DFT results

compound  symmetry  system  functional  result
BaSrZn(001) surface  I4mm, #107  top layer Ba, then Zn and, on the other side, top layer Sr, then Zn  r2SCAN  avg. surface energy γ$_s$ 0.30 J/m²; E$_{cleav}$ 37.8 meV/Å^2; mean tensile surface stress averaged over in-plane directions 0.3 N/m
Ba$_3$CaIr$_2$O$_9$(10-10) surface  P-3m1, #164  top layer 2 O, then BaIr and, on the other side, top layer BaCaO, then 2 O  r2SCAN  avg. surface energy γ$_s$ 1.46 J/m²; mean tensile surface stress averaged over in-plane directions 0.6 N/m
AlLa$_2$Ni$_2$Zn$_3$(001) surface  Cm, #8  top layer Zn, then La and, on the other side, top layer Zn, then LaNi  r2SCAN  avg. surface energy γ$_s$ 1.28 J/m²; mean tensile surface stress averaged over in-plane directions 0.5 N/m
CaNbO$_3$(10-11) surface  R3c, #161  top layer O, then Nb, O and Ca and, on the other side, top layer O, then Ca  r2SCAN  avg. surface energy γ$_s$ 1.55 J/m²; mean tensile surface stress averaged over in-plane directions -0.4 N/m
As$_2$HfTi(10-11) surface  P6$_3$mc, #186  top layer Ti, then As and, on the other side, top layer As, then Ti and As  r2SCAN  avg. surface energy γ$_s$ 1.30 J/m²; mean tensile surface stress averaged over in-plane directions 0.8 N/m
Al$_3$Au$_2$Hf$_2$PtZr(102) surface  Amm2, #38  top layer 2 Au, then 2 Hf and, on the other side, top layer PtAl, then Zr  r2SCAN  avg. surface energy γ$_s$ 1.83 J/m²; mean tensile surface stress averaged over in-plane directions 2.2 N/m
B$_2$K$_3$O$_{12}$Ta$_3$(11-20) surface  P-62m, #189  top layer O, then Ta and, on the other side, top layer O, then Ta$_2$O$_2$  r2SCAN  avg. surface energy γ$_s$ 1.54 J/m²; mean tensile surface stress averaged over in-plane directions 1.1 N/m
InSb2S4Cl  C2/m  (20-1) surface, ending in Cl (out of Sb2Cl) over In and, on the other side, ending in S over S, 2 Sb (out of Sb2Cl) and 2 S  r2SCAN+rVV10  avg. surface energy γ$_s$ 0.35 J/m²; mean tensile surface stress averaged over in-plane directions 0.4 N/m
CsCl-type CdSm(100) surface  Pm-3m, #221  top layer Sm, then Cd and, on the other side, top layer Cd, then Sm  r2SCAN  avg. surface energy γ$_s$ 1.11 J/m²; mean tensile surface stress averaged over in-plane directions 1.1 N/m
AlRu$_2$Sn(111) surface  Fm-3m, #225  top layer a half layer of Ru, then Al and, on the other side, top layer a half layer of Ru, then Sn  r2SCAN  avg. surface energy γ$_s$ 2.31 J/m²; mean tensile surface stress averaged over in-plane directions 2.3 N/m
O$_6$P$_2$Pd(010) surface  Pmna, #53  top layer a half layer of Pd, then 2 O  r2SCAN  avg. surface energy γ$_s$ 0.56 J/m²; E$_{CBM}$ − E$_{SS}$ (lowest unoccupied surface state) 0.98 eV; mean tensile surface stress averaged over in-plane directions -0.1 N/m
SSn(001) surface  P2$_1$2$_1$2$_1$, #19  top layer Sn, then 2 S and, on the other side, top layer S, then Sn  r2SCAN+rVV10  avg. surface energy γ$_s$ 0.38 J/m²; mean tensile surface stress averaged over in-plane directions 0.0 N/m
In$_2$Mg$_5$Sc(011) surface  Amm2, #38  top layer 2 Mg, then MgIn and, on the other side, top layer ScMg, then MgIn  r2SCAN  avg. surface energy γ$_s$ 0.82 J/m²; mean tensile surface stress averaged over in-plane directions 0.9 N/m
Ag$_2$GeHgSe$_2$Te$_2$(001) surface  C2, #5  top layer a half layer of Hg, then Te  r2SCAN+rVV10  avg. surface energy γ$_s$ 0.36 J/m²; mean tensile surface stress averaged over in-plane directions 0.2 N/m